DFT results

r2SCAN gives monoclinic Pb2(PO4)I (space group No. 14) a mean net atomic charge of Pb from Bader analysis of 1.43 e, a mean net atomic charge of P from Bader analysis of 3.85 e, a mean net atomic charge of O from Bader analysis of -1.52 e and a mean net atomic charge of I from Bader analysis of -0.62 e. r2SCAN+rVV10 predicts that monoclinic CsPdTe (space group No. 12) has a mean net atomic charge of Cs from Bader analysis of 0.75 e, a mean net atomic charge of Pd from Bader analysis of -0.27 e and a mean net atomic charge of Te from Bader analysis of -0.48 e. r2SCAN gives orthorhombic IrPdB (space group No. 43) a mean net atomic charge of Ir from Bader analysis of -0.32 e, a mean net atomic charge of Pd from Bader analysis of 0.05 e and a mean net atomic charge of B from Bader analysis of 0.27 e. r2SCAN predicts that tetragonal NaTlMgF6 (space group No. 102) has a mean net atomic charge of Na from Bader analysis of 0.91 e, a mean net atomic charge of Tl from Bader analysis of 1.96 e, a mean net atomic charge of Mg from Bader analysis of 1.80 e and a mean net atomic charge of F from Bader analysis of -0.78 e.